Compound	Symmetry	measured	Method	Result
Ca2Pd3O8	C2/m, monoclinic	-	r2SCAN meta-GGA	constant-volume heat capacity at 50 K 26 J/(mol K); constant-volume heat capacity at 100 K 83 J/(mol K); constant-volume heat capacity at 200 K 185 J/(mol K); constant-volume heat capacity at 298 K 242 J/(mol K); constant-volume heat capacity at 600 K 299 J/(mol K); constant-volume heat capacity at 1000 K 315 J/(mol K)
rock-salt ZrC	Fm-3m	Sommerfeld coefficient = 0.75 mJ/(mol K²) (nearly stoichiometric, composition closest to 1:1)	r2SCAN meta-GGA	dimensionless electron–phonon coupling (EPC) strength λ 0.19; share of the total EPC constant due to the three lowest-frequency phonon branches 35 %; superconducting T_c 0.00 K; anisotropic T_c 0.00 K; Sommerfeld constant γ including the electron-phonon factor (1 + λ) 0.73 mJ/(K² mol of formula units); density of states at the Fermi level for both spins 0.13 per eV per atom
ScMnB4	P6/mmm	-	r2SCAN meta-GGA	convex hull distance ΔE_hull 72 meV atom⁻¹; cohesive energy of the solid 5.97 eV atom⁻¹; N(E_F) 0.27 per eV per atom; Sommerfeld constant without mass enhancement 3.84 mJ/(mol K²); crystal density 4.50 g/cm3
NaTeBr4	Cccm, orthorhombic	-	r²SCAN+rVV10	convex hull distance ΔE_hull 47 meV atom⁻¹; cohesive energy of the solid 2.40 eV atom⁻¹; N(E_F) 0.12 per eV per atom; Sommerfeld constant without mass enhancement 1.74 mJ/(mol K²); crystal density 4.15 g/cm3; DFT+SOC formation energy -0.802 eV atom⁻¹
GdScS3	Pnma, orthorhombic	-	r2SCAN meta-GGA	vibrational entropy S_vib at T = 50 K 15.5 J/(mol K); vibrational entropy S_vib at T = 100 K 48.0 J/(mol K); vibrational entropy S_vib at T = 200 K 107.5 J/(mol K); vibrational entropy S_vib at T = 298 K 151.0 J/(mol K); vibrational entropy S_vib at T = 600 K 234.0 J/(mol K); vibrational entropy S_vib at T = 1000 K 297.0 J/(mol K)
Y2Pd3CuSi4	P-4m2	-	r2SCAN meta-GGA	convex hull distance ΔE_hull 61 meV atom⁻¹; cohesive energy of the solid 5.14 eV atom⁻¹; N(E_F) 0.32 per eV per atom; Sommerfeld constant without mass enhancement 7.5 mJ/(mol K²); crystal density 6.65 g/cm3
Sc6In3Ga	P2_1/m, monoclinic	-	r2SCAN meta-GGA	convex hull distance ΔE_hull 70 meV atom⁻¹; cohesive energy of the solid 3.89 eV atom⁻¹; N(E_F) 0.69 per eV per atom; Sommerfeld constant without mass enhancement 16.2 mJ/(mol K²); crystal density 5.14 g/cm3
Cu4Au4Zn3	Immm, orthorhombic	-	r2SCAN meta-GGA	convex hull distance ΔE_hull 16 meV atom⁻¹; cohesive energy of the solid 3.19 eV atom⁻¹; N(E_F) 0.27 per eV per atom; Sommerfeld constant without mass enhancement 6.9 mJ/(mol K²); crystal density 13.11 g/cm3; DFT+SOC formation energy -0.138 eV atom⁻¹
Ti3VC2P2	P-3m1, trigonal	-	PBEsol+DMFT	linear specific heat coefficient γ 9.744 mJ/(mol K²)
TiNb2Mo6	P-1, triclinic	-	r2SCAN meta-GGA	convex hull distance ΔE_hull 44 meV atom⁻¹; cohesive energy of the solid 5.80 eV atom⁻¹; N(E_F) 0.60 per eV per atom; Sommerfeld constant without mass enhancement 12.78 mJ/(mol K²); crystal density 9.27 g/cm3
SrCuP2O7	P2_1/c, monoclinic	-	r2SCAN meta-GGA	vibrational entropy S_vib at T = 50 K 13 J/(mol K); vibrational entropy S_vib at T = 100 K 51 J/(mol K); vibrational entropy S_vib at T = 200 K 129 J/(mol K); vibrational entropy S_vib at T = 298 K 194 J/(mol K); vibrational entropy S_vib at T = 600 K 342 J/(mol K); vibrational entropy S_vib at T = 1000 K 470 J/(mol K)
Ba6AgZn5	Cmmm, orthorhombic	-	r2SCAN meta-GGA	convex hull distance ΔE_hull 37 meV atom⁻¹; cohesive energy of the solid 2.04 eV atom⁻¹; N(E_F) 0.80 per eV per atom; Sommerfeld constant without mass enhancement 22.7 mJ/(mol K²); crystal density 5.13 g/cm3
Hf2MoPt	Fm-3m, cubic	-	r2SCAN meta-GGA	convex hull distance ΔE_hull 16 meV atom⁻¹; cohesive energy of the solid 6.68 eV atom⁻¹; N(E_F) 0.33 per eV per atom; Sommerfeld constant without mass enhancement 3.12 mJ/(mol K²); crystal density 15.11 g/cm3; DFT+SOC formation energy -0.678 eV atom⁻¹
LiGeNbO5	Pnma, orthorhombic	-	r2SCAN meta-GGA	vibrational entropy S_vib at T = 50 K 8.8 J/(mol K); vibrational entropy S_vib at T = 100 K 35.2 J/(mol K); vibrational entropy S_vib at T = 200 K 96.0 J/(mol K); vibrational entropy S_vib at T = 298 K 148.8 J/(mol K); vibrational entropy S_vib at T = 600 K 264.8 J/(mol K); vibrational entropy S_vib at T = 1000 K 360.8 J/(mol K)
TiNb3Te3I5	R3m, rhombohedral	-	r²SCAN+rVV10, harmonic	r2SCAN ratio of the top to the bottom of the first phonon gap (1 if gapless) 1.12; r2SCAN ZPE 25.2 meV atom⁻¹; phonon entropy at 298 K calculated with r2SCAN 476 J/(mol K)
Ti5Si4	P4_12_12, tetragonal	-	r²SCAN, quasi-harmonic to first order, at constant pressure, with the electrons' part, if any	C_P (r²SCAN, T = 300 K) 198.0 J/(mol K)
Mg3PdPt	Cmcm	-	r2SCAN meta-GGA	convex hull distance ΔE_hull 42 meV atom⁻¹; cohesive energy of the solid 3.67 eV atom⁻¹; N(E_F) 0.31 per eV per atom; Sommerfeld constant without mass enhancement 3.60 mJ/(mol K²); crystal density 7.45 g/cm3; DFT+SOC formation energy -0.669 eV atom⁻¹
Cu4CoBr6F	Cm, monoclinic	-	r²SCAN+U	convex hull distance ΔE_hull 148 meV atom⁻¹; N(E_F) 0.70 per eV per atom; Sommerfeld constant without mass enhancement 19.7 mJ/(mol K²); crystal density 4.65 g/cm3
ScTi2NiIr2Al3	Amm2, orthorhombic	-	r2SCAN meta-GGA	convex hull distance ΔE_hull 61 meV atom⁻¹; cohesive energy of the solid 5.63 eV atom⁻¹; N(E_F) 0.60 per eV per atom; Sommerfeld constant without mass enhancement 12.78 mJ/(mol K²); crystal density 8.05 g/cm3; DFT+SOC formation energy -0.847 eV atom⁻¹
Ho2SiO4S	Pbcm	-	r2SCAN meta-GGA	constant-volume heat capacity at 50 K 27.2 J/(mol K); constant-volume heat capacity at 100 K 68.8 J/(mol K); constant-volume heat capacity at 200 K 120.8 J/(mol K); constant-volume heat capacity at 298 K 148.0 J/(mol K); constant-volume heat capacity at 600 K 181.6 J/(mol K); constant-volume heat capacity at 1000 K 192.0 J/(mol K)
Hf3PtAl3Ge2	P-62m, hexagonal	-	r2SCAN meta-GGA	convex hull distance ΔE_hull 93 meV atom⁻¹; cohesive energy of the solid 5.51 eV atom⁻¹; N(E_F) 0.56 per eV per atom; Sommerfeld constant without mass enhancement 11.97 mJ/(mol K²); crystal density 10.28 g/cm3; DFT+SOC formation energy -0.697 eV atom⁻¹
Sr3Pd2Au	Cmmm, orthorhombic	-	r2SCAN meta-GGA	convex hull distance ΔE_hull 64 meV atom⁻¹; cohesive energy of the solid 3.46 eV atom⁻¹; N(E_F) 0.35 per eV per atom; Sommerfeld constant without mass enhancement 4.98 mJ/(mol K²); crystal density 7.11 g/cm3; DFT+SOC formation energy -0.621 eV atom⁻¹
BaSr2Y6O12	P-6, hexagonal	-	r2SCAN meta-GGA	constant-volume heat capacity at 50 K 78 J/(mol K); constant-volume heat capacity at 100 K 204 J/(mol K); constant-volume heat capacity at 200 K 370 J/(mol K); constant-volume heat capacity at 298 K 439 J/(mol K); constant-volume heat capacity at 600 K 500 J/(mol K); constant-volume heat capacity at 1000 K 514 J/(mol K)
Ca2Au4InAl3	P-4m2, tetragonal	-	r2SCAN meta-GGA	convex hull distance ΔE_hull 24 meV atom⁻¹; cohesive energy of the solid 3.75 eV atom⁻¹; N(E_F) 0.38 per eV per atom; Sommerfeld constant without mass enhancement 9.1 mJ/(mol K²); crystal density 8.41 g/cm3; DFT+SOC formation energy -0.673 eV atom⁻¹